[r²SCAN] ScRu2 (P63/mmc): volume of the conventional unit cell = 193.4 Å³, number of formula units Z = 4, volume per atom = 16.12 Å³
[r²SCAN] MgEu3Si2O8 (P21/c): unit-cell volume = 402.6 Å³, number of formula units Z = 2, volume per atom = 14.38 Å³
[r²SCAN] Ba2Au2CS (P-6m2): volume of the unit cell (Z = 1) = 143.2 Å³
[PBE+D3(BJ)] W2S3Se (P3m1): unit cell volume = 107.9 Å³, number of atoms in the cell = 6, volume per atom = 17.99 Å³
[r²SCAN] BaMg6Zn6 (Immm): conventional cell volume (Z = 2) = 512.2 Å³
[SevenNet-0 (machine-learned potential)] In5AuS4Se4 (P-42m): volume of the unit cell = 390.3 Å³, number of formula units Z = 1
[r²SCAN] InGa3Zn2O8 (R-3m): cell volume (hexagonal axes, 42 atoms) = 457.9 Å³
[LDA] LaCr2Si2C (P4/mmm): unit cell volume = 83.26 Å³, number of formula units Z = 1
[PBEsol] SnZrYC (P63mc): unit cell volume (8 atoms) = 155.1 Å³
[PET-OMat-S (machine-learned potential)] In2LaN3 (P-3m1): cell volume V (6 atoms) = 88.69 Å³
[r²SCAN] FeGaAlSe4 (I-4): cell volume V (Z = 2) = 340.1 Å³, volume per atom = 24.29 Å³
[r²SCAN] IrRbCs2H6 (Fm-3m): conventional cell volume (40 atoms) = 715.7 Å³
[r²SCAN] Ti3HfAs2 (I4mm): unit cell volume = 199.4 Å³, number of formula units Z = 2
[MACE-MPA-0 (machine-learned potential)] HfLi2O3 (C2/m): unit cell volume = 129.9 Å³, number of formula units Z = 2
[GFN1-xTB (tight binding)] NbSSe (P-6m2): unit cell volume (6 atoms) = 99.54 Å³
[HSE06] AlIn4Sb5 (I-4): unit cell volume (20 atoms) = 675.9 Å³
[r²SCAN] Al3N2As (I-4m2): volume of the conventional unit cell = 164.0 Å³, number of atoms in the cell = 12
[PBE] HfSiO4 (P-4m2): volume of the unit cell = 62.52 Å³, number of formula units Z = 1, volume per atom = 10.42 Å³
[AM05] In4Sb3P (P-43m): unit cell volume = 259.4 Å³, number of formula units Z = 1, volume per atom = 32.42 Å³
[r²SCAN] Sr4Ta2O9 (P63/m): cell volume V (30 atoms) = 470.7 Å³, volume per atom = 15.69 Å³
[r²SCAN] PtIr3P2 (I41md): unit cell volume = 693.1 Å³, number of formula units Z = 8
[PBEsol] Co3CaB2 (P6/mmm): volume of the unit cell (Z = 1) = 62.60 Å³
[r²SCAN] Bi2TbLi3 (P-3m1): cell volume (Z = 1) = 137.4 Å³
[HSE06] CoScSi (P4/nmm): volume of the unit cell (Z = 2) = 89.98 Å³
[PBEsol] HfZrGe2O8 (C222): volume of the conventional unit cell = 302.3 Å³, number of formula units Z = 2
[PET-OMAD-S+D3(BJ) (machine-learned potential)] GaAlInP3 (P1): conventional cell volume (Z = 4) = 510.9 Å³
[AM05] BaTe (R3m): unit cell volume (hexagonal axes) = 512.2 Å³, number of formula units Z = 6
[WC] PbSc3C (Pm-3m): volume of the unit cell (Z = 1) = 91.78 Å³
[PBE+D3(BJ)] 4H-NbSe2: unit cell volume = 247.6 Å³, number of formula units Z = 4, volume per atom = 20.63 Å³
[SCAN+rVV10] TaIrNi (P63/mmc): volume of the unit cell (6 atoms) = 81.25 Å³
[r²SCAN] Rb3Cl2F3 (P4/mmm): unit cell volume (Z = 1) = 195.1 Å³, volume per atom = 24.39 Å³
[vdW-DF3-opt2] Fe2Ge3 (P-4c2): unit cell volume = 270.8 Å³, number of formula units Z = 4, volume per atom = 13.54 Å³